Computed values

CuZn2GaS4 (I-42m) was studied in Boltzmann equation in r²SCAN, where its share of the lattice thermal conductivity that is tunnelling between modes at 300 K by the Boltzmann equation in r2SCAN equals 1.34 %, its ratio of the best direction's lattice thermal conductivity to the worst's at 300 K by the Boltzmann equation in r2SCAN equals 1.06, its lattice thermal conductivity in its worst direction at 300 K by the Boltzmann equation in r2SCAN equals 15.87 W/(m K), its mean width of the phonons, as a share of their frequency, at 300 K by the Boltzmann equation in r2SCAN equals 2.29 % and its mean lattice thermal conductivity in r2SCAN at 300 K equals 16.18 W/(m K).

Within Boltzmann equation in r²SCAN+rVV10, LaRhS3 (Pnma) is found to have a share of the lattice thermal conductivity that is tunnelling between modes at 300 K by the Boltzmann equation in r2SCAN of 2.21 %, a ratio of the best direction's lattice thermal conductivity to the worst's at 300 K by the Boltzmann equation in r2SCAN of 3.65, a lattice thermal conductivity in its worst direction at 300 K by the Boltzmann equation in r2SCAN of 3.40 W/(m K), a mean width of the phonons, as a share of their frequency, at 300 K by the Boltzmann equation in r2SCAN of 0.76 % and a mean lattice thermal conductivity in r2SCAN with dispersion forces at 300 K of 6.74 W/(m K).

Mg$_2$BaS$_3$ (Immm, #71) was studied in Boltzmann equation in r²SCAN, where its share of the lattice thermal conductivity that is tunnelling between modes at 300 K by the Boltzmann equation in r2SCAN equals 7.46 %, its ratio of the best direction's lattice thermal conductivity to the worst's at 300 K by the Boltzmann equation in r2SCAN equals 1.56, its lattice thermal conductivity in its worst direction at 300 K by the Boltzmann equation in r2SCAN equals 2.70 W/(m K), its mean width of the phonons, as a share of their frequency, at 300 K by the Boltzmann equation in r2SCAN equals 2.87 % and its mean lattice thermal conductivity at 300 K by the Boltzmann equation in r2SCAN equals 3.36 W/(m K).

Within Boltzmann equation in r²SCAN, cristobalite-type BAsO$_4$ (I$\bar{4}$, #82) is found to have a share of the lattice thermal conductivity that is tunnelling between modes at 300 K by the Boltzmann equation in r2SCAN of 0.26 %, a ratio of the best direction's lattice thermal conductivity to the worst's at 300 K by the Boltzmann equation in r2SCAN of 1.19, a lattice thermal conductivity in its worst direction at 300 K by the Boltzmann equation in r2SCAN of 35.66 W/(m K), a mean width of the phonons, as a share of their frequency, in r2SCAN at 300 K of 0.7 % and a mean lattice thermal conductivity in r2SCAN at 300 K of 40.28 W/(m K).

Within Boltzmann equation in r²SCAN, InBa$_3$N (C2/m, #12) is found to have a share of the lattice thermal conductivity that is tunnelling between modes at 300 K by the Boltzmann equation in r2SCAN of 8.79 % and a mean width of the phonons, as a share of their frequency, in r2SCAN at 300 K of 5.7 %.

Ag2MgGeSe4 (I-4) was studied in Boltzmann equation in r²SCAN, where its share of the lattice thermal conductivity that is tunnelling between modes at 300 K by the Boltzmann equation in r2SCAN equals 25.29 %, its ratio of the best direction's lattice thermal conductivity to the worst's at 300 K by the Boltzmann equation in r2SCAN equals 1.19, its lattice thermal conductivity in its worst direction at 300 K by the Boltzmann equation in r2SCAN equals 0.45 W/(m K), its mean width of the phonons, as a share of their frequency, at 300 K by the Boltzmann equation in r2SCAN equals 6.05 % and its mean lattice thermal conductivity at 300 K by the Boltzmann equation in r2SCAN equals 0.51 W/(m K).

MgIn10O16 (R3m) was studied in Boltzmann equation in r²SCAN, where its share of the lattice thermal conductivity that is tunnelling between modes at 300 K by the Boltzmann equation in r2SCAN equals 6.64 %, its ratio of the best direction's lattice thermal conductivity to the worst's at 300 K by the Boltzmann equation in r2SCAN equals 1.38, its lattice thermal conductivity in its worst direction at 300 K by the Boltzmann equation in r2SCAN equals 5.75 W/(m K), its mean width of the phonons, as a share of their frequency, at 300 K by the Boltzmann equation in r2SCAN equals 1.56 % and its mean lattice thermal conductivity in r2SCAN at 300 K equals 7.2 W/(m K).

Within Boltzmann equation in r²SCAN, Al$_6$RbCsGe$_2$Sb$_4$ (Pmn2$_1$, #31) is found to have a share of the lattice thermal conductivity that is tunnelling between modes at 300 K by the Boltzmann equation in r2SCAN of 2.51 %, a ratio of the best direction's lattice thermal conductivity to the worst's at 300 K by the Boltzmann equation in r2SCAN of 2.38, a lattice thermal conductivity in its worst direction at 300 K by the Boltzmann equation in r2SCAN of 3.08 W/(m K), a mean width of the phonons, as a share of their frequency, at 300 K by the Boltzmann equation in r2SCAN of 0.72 % and a mean lattice thermal conductivity in r2SCAN at 300 K of 4.84 W/(m K).

Within Boltzmann equation in r²SCAN, Al$_6$Be$_6$C$_3$Se$_5$S$_4$ (P2, #3) is found to have a share of the lattice thermal conductivity that is tunnelling between modes at 300 K by the Boltzmann equation in r2SCAN of 1.59 %, a mean width of the phonons, as a share of their frequency, at 300 K by the Boltzmann equation in r2SCAN of 0.37 % and a mean lattice thermal conductivity in r2SCAN at 300 K of 24.3 W/(m K).